DFT results

Compound & Symmetry & Case & Method & Remark & Result \\
\hline
NbLaO & Pmmn & - & r²SCAN & - & volume 18 Å3/atom \\
GdLiO₂ & P2₁/c & - & r²SCAN & - & electron m* at 8° relative to [101̄] 0.47 m₀; conduction-band effective mass along b 0.62 m₀; electron m* at 10° relative to [101] 0.67 m₀ \\
InAuCa & P6̄m2 & - & r²SCAN & - & optical absorption per unit volume of a small spherical particle in water between 400 and 700 nm 29 μm²/μm³; optical absorption per unit volume of a small spherical particle in water between 700 and 1350 nm 4.8 μm²/μm³ \\
CrZnKCl₆ & P3̄1c & - & r²SCAN+U+rVV10 & - & Cr–Cl nearest-neighbor distance 2.36 Å; Zn–Cl nearest-neighbor distance 2.45 Å; K–Cl nearest-neighbor distance 3.07 Å \\
MgBeSe2 & Cm & - & r²SCAN & - & upper limit of the phonon spectrum 524 cm^-1; zone-center wavenumber νLO of the highest longitudinal mode 521 cm^-1; average phonon frequency ⟨ω⟩ 247 cm^-1; Debye temperature from the mean phonon frequency 474 K; largest phonon band gap 77 cm^-1; zero-point vibrational energy 45.9 meV/atom \\
IrRu₇ & Fmm2 & - & MACE-MPA-0 (machine-learned potential) & - & volume 14 Å3/atom \\
LuGaO3 & P21/c & - & r²SCANh & - & volume 13 Å3/atom \\
YRuIn3 & Pm-3m & neutral In interstitial, 30-atom cell, from the pure elements & SG4 & doubtful: it includes the strain energy of another functional's geometry & E_f 2.3 eV \\
Ni3ZnC & Pm-3m & - & r²SCAN & - & volume 10 Å3/atom \\
NASICON-type AgSn₂P₃O₁₂ & - & - & r²SCAN & - & in-plane (ab) hole effective mass 7.7 m₀; hole effective mass along c 4.0 m₀ \\
CaBiO3 & R3 & - & r²SCAN & - & refractive index for light polarized perpendicular to the c axis 2.241; refractive index for polarisation parallel to the c-axis 2.009 \\
KBe3MnF9 & P-6c2 & - & r²SCAN & - & magnetic moment per atom 0.4 Bohr magnetons per atom \\
ZnRu₄Ti₅ & P4/mmm & - & r²SCAN & - & Ti 3d partial density of states at the Fermi level per eV per Ti atom 0.27; Ru 4d partial density of states at the Fermi level per eV per Ru atom 0.087; Zn 3d partial density of states at the Fermi level per eV per Zn atom 0.006 \\
DyRuAsO & P4/nmm & - & PBEsol+DMFT & - & max. long-lived d moment (PM state) 0.086 Bohr magnetons; largest unscreened (instantaneous) d-shell local moment 1.476 Bohr magnetons; mass enhancement m*/m 1.162 \\
Ta2MoMn & Pmma & - & r²SCAN & - & optical absorption per unit volume of a small spherical particle in water between 400 and 700 nm 9.7 μm²/μm³; optical absorption per unit volume of a small spherical particle in water between 700 and 1350 nm 4.6 μm²/μm³ \\
chalcopyrite ZnSiAs2 & I-42d & P on Si's site & r²SCAN with HSE06 band edges & - & number of unpaired electrons (q = +1) 0.00; number of unpaired electrons (q = 0) 1; number of unpaired electrons (q = -1) 0.00 \\